compound, symmetry, system, theory, remark, result, measured
Cs₂ZnRu(CN)₆, Fm3̄m, -, HSE06 hybrid DFT, -, calculated band gap 5.80 eV, -
Au₇In₃, P3̄c1, -, r2SCAN meta-GGA, -, mean Bader charge (Au) -0.38 e; mean Bader charge (In) 0.88 e, -
YClBr₂, C2/m, -, HISS, -, calculated band gap 5.82 eV, -
KVTeO₅, P2₁/c, -, HSE06 hybrid DFT, -, calculated least direct gap 4.54 eV; calculated band gap with spin-orbit coupling 4.53 eV; calculated least direct gap with spin-orbit coupling 4.53 eV, -
platinum monogermanide, C2/m, -, r2SCAN meta-GGA, -, absorption of a small sphere in water (400 to 700 nm) 12 μm²/μm³; absorption of a small sphere in water (700 to 1350 nm) 6.0 μm²/μm³, -
radium dichloride, Fm3̄m, spin-restricted, r2SCAN+rVV10, -, volume 34.9 Å³/atom, -
YHf3N4, P63/mmc, -, r2SCAN meta-GGA, -, shear modulus 161 GPa; Young's modulus 396 GPa, -
CdGaPSe, R3m, -, DFT (PBEsol), -, lowest optical phonon at the zone centre (negative if imaginary) 47.92 cm⁻¹, -
dolomite-type CaSn(BO₃)₂, -, "Sn on the Ca site (SnCa), optimal growth conditions for forming the defect", r2SCAN with HSE06 band edges, further charges may be stable, formation energy with Fermi level at valence band top (charge +2) -5.12 eV; formation energy with Fermi level at valence band top (charge +1) -2.04 eV; formation energy with Fermi level at valence band top (charge 0) 0.81 eV, -
BaMg₂Bi₂, Fddd, -, r2SCAN+rVV10, -, energy above hull 87 meV/atom; cohesive energy 2.90 eV/atom; density 5.79 g/cm³; formation energy with spin-orbit coupling -0.682 eV/atom, "BaMg2Bi2 (Al2CaSi2 type, P-3m1): density 5.95 g/cm³ (X-ray density)"
Sr2NiWO6, I4/m, "(100) surface, ending in O over O", r2SCAN+U, -, surface energy 1.19 J/m2, -
Mg2CuSn, P21/m, -, r2SCAN meta-GGA, -, elastic constant (C46) 8.5 GPa, -
Cr4VTe8, P-3m1, -, r2SCAN meta-GGA, -, density of states within about 0.4 eV of the Fermi level 0.433 states/eV per atom; spin polarisation near the Fermi level 63.32 %; largest spin moment on one atom 3.449 μB, -
MgAl₂SnO₆, P3̄m1, keeping the MgGa₂SnO₆ lattice, HSE06+D3(BJ), -, calculated smallest direct gap 1.436 eV, -
BaNb₈O₁₄, Pbam, -, r2SCAN meta-GGA, -, bulk over shear modulus 1.70; longitudinal sound speed 7.32 km/s; transverse sound speed 4.20 km/s; mean sound speed 4.67 km/s; Debye temperature 599 K; minimum lattice thermal conductivity 1.6 W/(m K), -
YF₃(010) [Pnma] covered by Cr₃Si(110) [Pm3̄n], -, -, r2SCAN+rVV10, -, shortest distance across 1.96 Å; interface dipole 1.00 eV, -
yttrium aluminium monoclinic (Y₄Al₂O₉), -, "O self-interstitial (Oᵢ), optimal growth conditions for forming the defect", r2SCAN with HSE06 band edges, further charges may be stable, formation energy with Fermi level in mid gap 0.36 eV, -
10H-zinc monosulfide, P6₃mc, "Cu at the Zn position (CuZn), 2b site (1/3, 2/3, 0.4)", r2SCAN with HSE06 band edges, -, emission width at 300 K (electron capture at charge 0) 0.27 eV, -
C₈H₅FeNO₂S, P2₁/m, -, r2SCAN+rVV10, -, bulk modulus 12 GPa, -
BaMnAl₃, Pm3̄m, -, HSE06 hybrid DFT, -, volume 21.0 Å³/atom, -
HfSeH2, R3m, -, DFT-LDA, -, shear modulus (Hill average) 80.36 GPa; Young's modulus (Hill average) 198.9 GPa; elastic constant C11 259.1 GPa; elastic constant C12 79.33 GPa; elastic constant C13 44.37 GPa, -
MnB₂O₄, P2₁/c, -, r2SCAN+U and HSE06, -, static dielectric constant 11.3, -
2H-PbI2, P-3m1, electrons, HSE06 + spin-orbit coupling, -, highest power factor over relaxation time (300 K) 4.0 ×10¹⁰ W/(m K² s); highest power factor over relaxation time (600 K) 11 ×10¹⁰ W/(m K² s); highest power factor over relaxation time (900 K) 18 ×10¹⁰ W/(m K² s), -
Hg₂TeO₅, Pna2₁, -, r2SCAN+rVV10, -, formation energy -0.81 eV/atom, -
SmLuO3, Pnma, -, r2SCAN meta-GGA, 4f moments left out, magnetic moment 0.00 μB/atom, -
HfZrN, P3m1, -, r2SCAN meta-GGA, -, volume 15.9 Å³/atom, -
Ca₃IrIn₃Ge₂, P6̄2m, "(101̄0) surface plane, 6.3 Å slab", HSE06 hybrid DFT, -, calculated band gap 0.00 eV, -
Mn₂CuPdNi₂, P4/mmm, pressure: 4 GPa, PBEsol+DMFT, -, largest lasting moment of a d shell in the paramagnet 3.758 μB; largest instantaneous moment of a d shell 3.872 μB, -
RuI3Cl, Cmcm, -, r2SCAN+rVV10, -, quadrupole coupling size (Cl) 33.1 MHz; highest NQR line (Cl) 16.5 MHz, -
Sr₂NiRh₃Sb₄, P4̄m2, -, r2SCAN meta-GGA, -, interband ε2 (0.5 eV) 57; interband ε2 (0.75 eV) 39; interband ε2 (1 eV) 31; interband ε2 (1.25 eV) 22; interband ε2 (1.5 eV) 12; interband ε2 (2 eV) 9.1, -
Ti5Cu4Pt, P4/mmm, -, r2SCAN+rVV10, -, formation energy -0.25 eV/atom, -
Zr₂N₂S, P6₃/mmc, -, HSE06 hybrid DFT, -, calculated least direct gap 2.64 eV, -